Simulation summary

## Nb2TiAs5 (space group No. 12), non-spin-polarized
r2SCAN+rVV10 results
formation energy per atom: -0.65 eV atom⁻¹

## PbNa2I4 (space group No. 65)
hybrid DFT (HSE06) results
formation energy per atom: -1.20 eV atom⁻¹

## Hf2Mn2Al (space group P4/mbm)
DFT (r2SCAN) results
formation energy per atom: -0.18 eV atom⁻¹

## Ti5Mg4PbO16 (space group No. 8)
r2SCANh results
formation energy per atom: -2.92 eV atom⁻¹

## Hf3Sr2O8 (space group No. 12)
hybrid DFT (HSE06) results
formation energy per atom: -3.45 eV atom⁻¹

## BePd6Sb2 (space group No. 189)
DFT (r2SCAN) results
formation energy per atom: -0.47 eV atom⁻¹

## GaAlCo2Rh2Mn2 (space group No. 115), (2,2) superlattice
DFT (LDA) results
formation energy per atom: -0.35 eV atom⁻¹

## La3K3S3Te2Se (space group No. 8)
BEEF-vdW results
formation energy per atom: -1.81 eV atom⁻¹

## AlHfSc (space group No. 107)
DFT (r2SCAN) results
formation energy per atom: -0.29 eV atom⁻¹

## NbTa3Li4O12 (space group No. 146)
DFT (r2SCAN) results
formation energy per atom: -2.91 eV atom⁻¹

## AlAu6Mg8 (space group No. 221)
DFT (r2SCAN) results
formation energy per atom: -0.49 eV atom⁻¹

## BYF (space group No. 12)
r2SCAN0 results
formation energy per atom: -4.55 eV atom⁻¹

## Zn2BiLi3O6 (space group No. 12)
r2SCAN+rVV10 results
formation energy per atom: -1.69 eV atom⁻¹

## FeNi (space group Pnma)
DFT (r2SCAN) results
formation energy per atom: -0.05 eV atom⁻¹

## rubidium aluminate (space group No. 122)
DFT (r2SCAN) results
formation energy per atom: -2.78 eV atom⁻¹

## Zn3BeTe4 (space group No. 121)
SevenNet-0+D3(BJ) (machine-learned potential) results
formation energy per atom: -0.37 eV atom⁻¹

## In2Sb2TeSe5 (space group No. 6)
r2SCAN+D3(BJ) results
formation energy per atom: -0.42 eV atom⁻¹

## DyNiSb (space group F-43m)
vdW-DF3-opt2 results
formation energy per atom: -0.94 eV atom⁻¹

## Rh2Mg3P2 (space group No. 57)
DFT (r2SCAN) results
formation energy per atom: -0.78 eV atom⁻¹

## Ce3LiNa4O8 (space group No. 166)
r2SCAN+U results
formation energy per atom: -2.76 eV atom⁻¹

## TiZr2C3 (space group No. 164)
DFT (r2SCAN) results
formation energy per atom: -0.94 eV atom⁻¹

## RbCs2Br3F6 (space group No. 12)
DFT (r2SCAN) results
formation energy per atom: -1.93 eV atom⁻¹

## U3Rb3Ge2O13 (space group No. 190)
r2SCAN+U results
formation energy per atom: -2.82 eV atom⁻¹

## GaRhNiLaSb (space group No. 129)
DFT (r2SCAN) results
formation energy per atom: -0.81 eV atom⁻¹

## Cu4Sc3Si4 (space group No. 71)
r2SCAN+rVV10 results
formation energy per atom: -0.66 eV atom⁻¹

## ZnCrIrO6 (space group P42nm)
DFT (r2SCAN) results
formation energy per atom: -1.36 eV atom⁻¹

## NbCrBa2S6 (space group No. 225)
rev-vdW-DF2 results
remark: not the ground state; doubtful: it includes the strain energy of another functional's geometry
formation energy per atom: -1.48 eV atom⁻¹

## NpKRbO4 (space group No. 107)
DFT (r2SCAN) results
formation energy per atom: -2.71 eV atom⁻¹

## SrAgTeBr (space group R-3m)
r2SCAN+rVV10 results
formation energy per atom: -1.41 eV atom⁻¹

## Fe8Co2Ni (space group C2/m)
DFT (r2SCAN) results
formation energy per atom: -0.09 eV atom⁻¹

## Ru5Ca2B4 (space group No. 69)
DFT (r2SCAN) results
formation energy per atom: -0.35 eV atom⁻¹

## MoZrSnSe6 (space group No. 156)
hybrid DFT (HSE06) results
remark: doubtful: it includes the strain energy of another functional's geometry
formation energy per atom: -0.69 eV atom⁻¹